Computed values

cubic Ba4Ir6O19 [I23, #197] | r²SCAN | conventional cell volume (58 atoms) 839.8 Å³